| formula | functional | remark | result |
|---|---|---|---|
| film of Pd(001) on baddeleyite-structured ZrO2(111) | r²SCAN+rVV10 | this method failed a lab check: a work of adhesion's change between two substrates | work of separation 1.32 J/m²; work of adhesion (at most twice the metal's surface energy) 1.32 J/m²; contact angle 112 degrees |
| film of Sn(100) on Mo2B(101) | r²SCAN+rVV10 | - | work of separation 2.95 J/m²; work of adhesion (at most twice the metal's surface energy) 1.19 J/m²; contact angle 0 degrees; spacing 1.86 Å |
| Nb5Si3(100) [I4/mcm] on top of Y2Si2O7(110) [C2/m] | r²SCAN+rVV10 | this method failed a lab check: work of separation | work of separation 1.54 J/m² |
| Th(111) [Fm-3m] on top of La2O2S(0001) [P-3m1] | r²SCAN+rVV10 | this method failed a lab check: work of separation | work of separation 1.18 J/m² |
| film of Mo(110) on CaZrO3(001) | r²SCAN+rVV10 | this method failed a lab check: a work of adhesion's change between two substrates | work of separation 1.94 J/m²; work of adhesion (at most twice the metal's surface energy) 1.94 J/m²; contact angle 115 degrees |
| Te2SO7(010) [Pmn21] on top of SrSe(100) [Fm-3m] | r²SCAN+rVV10 | - | work of separation 0.230 J/m²; shortest distance across 2.59 Å; interface dipole 0.0110 eV |
| LuRh2(111) [Fd-3m] on top of BeSiN2(010) [Pna21] | r²SCAN+rVV10 | this method failed a lab check: work of separation | work of separation 2.82 J/m² |
| Ta2C(01-11) [P-3m1] on top of InPS4(100) [I-4] | r²SCAN+rVV10 | this method failed a lab check: work of separation | work of separation 2.57 J/m² |
| CsS(011) [Immm] on top of CaSnO3(001) [Pnma] | r²SCAN+rVV10 | - | work of separation 0.534 J/m²; shortest distance across 2.92 Å; interface dipole -1.82 eV |
| film of La(111) on YOF(0001) | r²SCAN+rVV10 | this method failed a lab check: a work of adhesion's change between two substrates | work of separation 0.840 J/m²; work of adhesion (at most twice the metal's surface energy) 0.841 J/m²; contact angle 90.7 degrees |
| CdTe(110) [F-43m] on top of ZrMo2O8(001) [C2/c] | r²SCAN+rVV10 | - | work of separation 0.359 J/m²; shortest distance across 2.27 Å; interface dipole -0.623 eV |
| I-42d AgAlTe2(110) on P63/mmc MoSe2(0001) | r²SCAN+rVV10 | - | work of separation 0.21 J/m²; shortest distance across 3.48 Å; interface dipole -0.09 eV |
| InF3(10-14) [R-3c] on top of La2SiO5(10-1) [P21/c] | r²SCAN+rVV10 | - | work of separation 1.49 J/m²; shortest distance across 2.12 Å; interface dipole 1.56 eV |
| film of RuAl(110) on Ta2O5(100) | r²SCAN+rVV10 | this method failed its lab check | work of separation 1.44 J/m²; work of adhesion (at most twice the metal's surface energy) 1.44 J/m²; contact angle 118 degrees |
| Bi2Te3(0001) [R-3m] on top of Zn2SiO4(21-31) [R-3] | r²SCAN+rVV10 | - | work of separation 0.417 J/m²; shortest distance across 2.68 Å; interface dipole -0.980 eV |
| NiSi(011) [Pnma] on top of Cu(100) [Fm-3m], coincidence cell 4 | r²SCAN+rVV10 | - | work of separation 3.11 J/m²; shortest distance across 2.21 Å; contact potential 0.218 eV |
| Re(10-10) [P63/mmc] on top of Al4CO4(010) [Cmc21] | r²SCAN+rVV10 | this method failed a lab check: work of separation | work of separation 1.89 J/m² |
| film of W(110) on Al-terminated Ti2AlN(0001) | r²SCAN+rVV10 | - | work of separation 4.84 J/m²; work of adhesion (at most twice the metal's surface energy) 4.84 J/m²; contact angle 76.3 degrees; spacing 2.17 Å |
| HfB2(0001) [P6/mmm] on top of NbN(100) [Fm-3m] | r²SCAN+rVV10 | - | work of separation 3.57 J/m²; shortest distance across 2.22 Å; contact potential 3.04 eV |
| Bi2GeTe4(0001) [R-3m] on top of La2O3(0001) [P-3m1] | r²SCAN+rVV10 | - | work of separation 0.306 J/m²; shortest distance across 3.24 Å; interface dipole 0.119 eV |
| R-3m Sb(01-15) on Pa-3 RuS2(100) | r²SCAN+rVV10 | this method failed a lab check: work of separation | work of separation 0.70 J/m² |
| C2/m Al2O3(100) on I-4 InPS4(100) | r²SCAN+rVV10 | - | work of separation 0.21 J/m²; shortest distance across 2.84 Å; interface dipole 0.43 eV |
| MgPd(100) [Pm-3m] on top of Ba2OTe(001) [P4/nmm], coincidence cell 2 | r²SCAN+rVV10 | this method failed a lab check: work of separation | work of separation 1.11 J/m² |
| film of V(110) on HfC(110) | r²SCAN+rVV10 | - | work of separation 5.27 J/m²; work of adhesion (at most twice the metal's surface energy) 5.27 J/m²; spacing 1.48 Å |
| AlInP2(100) [P-4m2] [zincblende (110)] on top of Sr3SiO(100) [Pnma] | r²SCAN+rVV10 | - | work of separation 1.32 J/m²; shortest distance across 2.52 Å; interface dipole 3.05 eV |
| ScPt(110) [Pm-3m] on top of PtSb(10-10) [P63/mmc] | r²SCAN+rVV10 | - | work of separation 2.09 J/m²; shortest distance across 2.59 Å; contact potential -0.91 eV |
| Pm-3m LiTl(100) on Fm-3m Cu(100) | r²SCAN+rVV10 | - | work of separation 1.99 J/m²; shortest distance across 2.62 Å; contact potential -0.564 eV |
| film of Ag(111) on LiTaO3(10−10) | r²SCAN+rVV10 | this method failed a lab check: a work of adhesion's change between two substrates | work of separation 0.620 J/m²; work of adhesion (at most twice the metal's surface energy) 0.625 J/m²; contact angle 120 degrees |
| NaCl(100) [Fm-3m] on top of Bi12SiO20(110) [I23] | r²SCAN+rVV10 | - | work of separation 0.293 J/m²; shortest distance across 2.38 Å; interface dipole 0.447 eV |
| CoF2(100) [P42/mnm] on top of SnSe(100) [Pnma] | r²SCAN+rVV10 | - | work of separation 0.26 J/m²; shortest distance across 2.88 Å; interface dipole 0.09 eV |
| Fm-3m Ag(100) on P-6m2 NbN(10-12), fit 3 | r²SCAN+rVV10 | - | work of separation 2.86 J/m²; shortest distance across 2.91 Å; contact potential 0.203 eV |
| Pnma NdRhO3(100) on Fd-3m Si(110) | r²SCAN+rVV10 | - | work of separation 3.43 J/m²; shortest distance across 1.67 Å; interface dipole -1.02 eV |